Ta5Mo2 (R-3m) was studied in DFT (PBEsol), where its cell volume V (hexagonal axes, Z = 3) equals 354.4 Å³ and its volume per atom equals 16.87 Å³.

Rh$_4$Ru$_5$ (I4/mmm, No. 139) was studied in DFT (PBEsol), where its cell volume V equals 241.2 Å³ and its number of formula units Z equals 2.

In$_4$SnTe$_5$ (I4/mmm, No. 139) was studied in r2SCAN meta-GGA, where its conventional cell volume equals 614.0 Å³, its number of atoms in the cell equals 20 and its volume per atom equals 30.70 Å³.

MgTiPdIn (P4mm, No. 99) was studied in HSEsol, where its cell volume equals 70.90 Å³, its number of formula units Z equals 1 and its volume per atom equals 17.73 Å³.

Within MEAM (force field), Fe3CoNi (R3m) is found to have a volume of the unit cell (hexagonal axes, Z = 3) of 172.7 Å³.

Within r2SCAN meta-GGA, Mn$_2$Ni$_3$Si (P6$_3$/mmc, No. 194) is found to have a cell volume (Z = 2) of 143.0 Å³.

InSe2 (C2/m) was studied in rVV10, where its cell volume V (12 atoms) equals 326.3 Å³ and its volume per atom equals 27.19 Å³.

ZrRuNiIn (F$\bar{4}$3m, No. 216) was studied in HSE06 hybrid DFT, where its cell volume (16 atoms) equals 258.2 Å³.

Within DFT (PBE), Tl7Ga2Cl11 (P1) is found to have a unit-cell volume of 751.6 Å³, a number of formula units Z of 1 and a volume per atom of 37.58 Å³.

Pt$_2$AlGaGe$_2$ (P$\bar{4}$m2, No. 115) was studied in HSE06 hybrid DFT, where its unit cell volume (6 atoms) equals 105.0 Å³.

Within HSE06 hybrid DFT, BaAuAlGe$_2$ (I4mm, No. 107) is found to have a unit cell volume (10 atoms) of 226.2 Å³.

Li$_2$CoGe (F$\bar{4}$3m, No. 216) was studied in r2SCAN meta-GGA, where its unit cell volume (Z = 4) equals 205.8 Å³ and its volume per atom equals 12.86 Å³.